r2SCAN meta-GGA run on Pd2ErSi [Pnma, No. 62] finished: cell volume V = 274.7 Å³, number of atoms in the cell = 16
rev-vdW-DF2 run on ZnRh3 [Pmmm, No. 47] finished: cell volume V (4 atoms) = 55.06 Å³
DFT (PBE) run on L12 Fe3Ni [Pm-3m] finished: cell volume V = 46.38 Å³, number of atoms in the cell = 4, volume per atom = 11.59 Å³
r2SCAN+U+rVV10 run on KNaMnI4 [P21/m] finished: cell volume V (Z = 2) = 541.0 Å³
DFT (PBEsol) run on Ga3Ni4MgCa2 [P-4m2, No. 115] finished: cell volume V = 166.5 Å³, number of formula units Z = 1
SevenNet-0 (machine-learned potential) run on Ni4GeSi3 [Pmc2_1, No. 26] finished: cell volume V = 200.9 Å³, number of formula units Z = 2
DFT-LDA run on Cd3BeTe4 [I-42m, No. 121] finished: cell volume V = 476.0 Å³, number of atoms in the cell = 16
r2SCAN meta-GGA run on Sr4Sb6O19 [Pn-3, No. 201] finished: cell volume V = 838.7 Å³, number of formula units Z = 2, volume per atom = 14.46 Å³
DFT (PBEsol) run on AcLuS3 [Pnma, No. 62] finished: cell volume V = 491.0 Å³, number of formula units Z = 4
SOGGA run on Sr2CaO3 [P-3m1] finished: cell volume V = 94.28 Å³, number of atoms in the cell = 6
DFT (PBEsol) run on AlNiCo2Nb2 [P2/m, No. 10] finished: cell volume V (Z = 1) = 78.34 Å³, volume per atom = 13.06 Å³
r2SCAN meta-GGA run on CsCl-type InY finished: cell volume V = 52.92 Å³, number of atoms in the cell = 2
DFT (PBEsol) run on Zn3HgCdS5 [R3m, No. 160] finished: cell volume V (hexagonal axes) = 644.1 Å³, number of formula units Z = 3, volume per atom = 21.47 Å³
DFT (PBEsol) run on Ag3FeF7 [Cmmm, No. 65] finished: cell volume V = 307.0 Å³, number of atoms in the cell = 22
r2SCAN meta-GGA run on Al3In2As4Sb [Imm2, No. 44] finished: cell volume V = 525.5 Å³, number of formula units Z = 2
MACE-MPA-0+D3(BJ) (machine-learned potential) run on Al2PSb [P3m1, No. 156] finished: cell volume V = 96.59 Å³, number of formula units Z = 1
DFT (PBEsol) run on ordered Sc0.5Al0.5N [C2/m, No. 12] finished: cell volume V = 157.1 Å³, number of atoms in the cell = 16
r2SCAN+rVV10 run on C15H16O2 [P2_1, No. 4] finished: cell volume V (66 atoms) = 520.7 Å³, volume per atom = 7.890 Å³
r2SCAN meta-GGA run on AuPdLaCa [Amm2, No. 38] finished: cell volume V (8 atoms) = 203.8 Å³, volume per atom = 25.48 Å³
DFT (PBEsol) run on Ga2In2PSb3 [Amm2, No. 38] finished: cell volume V = 466.8 Å³, number of formula units Z = 2
DFT (PBEsol) run on SbGa2Al4P7 [Imm2] finished: cell volume V = 602.5 Å³, number of atoms in the cell = 28
rev-vdW-DF2 run on CdGeO3 ilmenite finished: cell volume V (hexagonal axes) = 346.5 Å³, number of formula units Z = 6
DFT (PBE) run on InAg [P4/mmm, No. 123] finished: cell volume V = 42.60 Å³, number of atoms in the cell = 2
DFT (PBE) run on VNa3Te4 [P-43m, No. 215] finished: cell volume V (8 atoms) = 437.2 Å³